DFT results

r2SCAN run on Cs2CuU3O12 (R-3m) finished: total spin moment = 1.58 μB/formula unit
TM run on VFeIr₂ (Pmmm) (remark: another spin order may be lower) finished: total magnetic moment = 2.42 μB/formula unit
r2SCAN run on Sn₅Ge₄ (P3̄) finished: magnetic moment per formula unit = 0.00 μB
r2SCAN+rVV10 run on Rb₂ZrAs₂ (P4₂/mcm) finished: net magnetic moment = 0.00 μB/formula unit